Within r2SCAN+rVV10, monoclinic Cs$_{2}$Ge$_{3}$I$_{8}$ in C2/m, monoclinic is found to have a Bader volume averaged over Cs sites of 40.2 Å^3, a Bader volume averaged over Ge sites of 19.6 Å^3 and a Bader volume averaged over I sites of 49.6 Å^3.